Calculated properties

Task: estimate the r2SCAN result for TlCa6Cl13 (R-3, #148) (temperature: 300).
Answer: share of the heat-carrying phonons' scattering that is by four-phonon collisions at 300 K by the Boltzmann equation in r2SCAN 17 % and free path beyond which half of the heat is carried at 300 K by the Boltzmann equation in r2SCAN 5.7 nm

Q: What does r2SCAN+rVV10 give for RbBaSb (P63/mmc, #194) (temperature: 300)?
A: The share of the heat-carrying phonons' scattering that is by four-phonon collisions at 300 K by the Boltzmann equation in r2SCAN is 15 % and the free path beyond which half of the heat is carried at 300 K by the Boltzmann equation in r2SCAN is 11.1 nm.

Task: estimate the r2SCAN result for Ca3Zn3Te2O12 (Ia-3d, #230) (temperature: 300).
Answer: share of the heat-carrying phonons' scattering that is by four-phonon collisions at 300 K by the Boltzmann equation in r2SCAN 4 %

Task: estimate the r2SCAN+rVV10 result for BaCeAs2 (P63/mmc, #194).
Answer: share of the heat-carrying phonons' scattering that is by four-phonon collisions at 300 K by the Boltzmann equation in r2SCAN 9 % and lattice thermal conductivity in its best direction at 300 K by the Boltzmann equation in r2SCAN 7.41 W/(m K)

Q: What does r2SCAN give for SrTiO3 (Ima2, #46) (temperature: 300, grain: 20)?
A: The share of the heat-carrying phonons' scattering that is by four-phonon collisions at 300 K by the Boltzmann equation in r2SCAN is 16 % and the free path beyond which half of the heat is carried at 300 K by the Boltzmann equation in r2SCAN is 2.1 nm.

Task: estimate the r2SCAN result for Ce2N2S (P-3m1, #164) (temperature: 300).
Answer: share of the heat-carrying phonons' scattering that is by four-phonon collisions at 300 K by the Boltzmann equation in r2SCAN 4 % and free path beyond which half of the heat is carried at 300 K by the Boltzmann equation in r2SCAN 68.2 nm

Q: What does r2SCAN+rVV10 give for LaSeBr (Pnma, #62) (temperature: 300)?
A: The share of the heat-carrying phonons' scattering that is by four-phonon collisions at 300 K by the Boltzmann equation in r2SCAN is 19 % and the free path beyond which half of the heat is carried at 300 K by the Boltzmann equation in r2SCAN is 1.9 nm.

Q: What does r2SCAN give for CuZn2GaS4 (I-4) (temperature: 300)?
A: The share of the heat-carrying phonons' scattering that is by four-phonon collisions at 300 K by the Boltzmann equation in r2SCAN is 14 % and the free path beyond which half of the heat is carried at 300 K by the Boltzmann equation in r2SCAN is 278.4 nm.

Task: estimate the r2SCAN result for ZrCuSiAs-type LaZnAsO (P4/nmm) (temperature: 300).
Answer: share of the heat-carrying phonons' scattering that is by four-phonon collisions at 300 K by the Boltzmann equation in r2SCAN 6 % and free path beyond which half of the heat is carried at 300 K by the Boltzmann equation in r2SCAN 20.1 nm

Task: estimate the r2SCAN result for rhombohedral BaTiO3 (temperature: 300, grain: 20).
Answer: share of the heat-carrying phonons' scattering that is by four-phonon collisions at 300 K by the Boltzmann equation in r2SCAN 6 % and free path beyond which half of the heat is carried at 300 K by the Boltzmann equation in r2SCAN 30.2 nm

Task: estimate the r2SCAN result for OsSe2 (Pnnm, #58) (temperature: 300).
Answer: share of the heat-carrying phonons' scattering that is by four-phonon collisions at 300 K by the Boltzmann equation in r2SCAN 2 % and free path beyond which half of the heat is carried at 300 K by the Boltzmann equation in r2SCAN 80.8 nm

Task: estimate the r2SCAN result for LuCuO2 (R-3m, #166) (temperature: 300).
Answer: share of the heat-carrying phonons' scattering that is by four-phonon collisions at 300 K by the Boltzmann equation in r2SCAN 13 % and free path beyond which half of the heat is carried at 300 K by the Boltzmann equation in r2SCAN 171.5 nm

Task: estimate the r2SCAN result for RbAl2TaO6 (R-3) (temperature: 300).
Answer: share of the heat-carrying phonons' scattering that is by four-phonon collisions at 300 K by the Boltzmann equation in r2SCAN 8 % and free path beyond which half of the heat is carried at 300 K by the Boltzmann equation in r2SCAN 17.9 nm

Q: What does r2SCAN+rVV10 give for Hg2NBr (P63/mmc, #194)?
A: The share of the heat-carrying phonons' scattering that is by four-phonon collisions at 300 K by the Boltzmann equation in r2SCAN is 26 % and the lattice thermal conductivity in its best direction at 300 K by the Boltzmann equation in r2SCAN is 2.91 W/(m K).

Q: What does r2SCAN give for BiSbO3 (Pna21) (temperature: 300)?
A: The share of the heat-carrying phonons' scattering that is by four-phonon collisions at 300 K by the Boltzmann equation in r2SCAN is 13 % and the free path beyond which half of the heat is carried at 300 K by the Boltzmann equation in r2SCAN is 12.7 nm.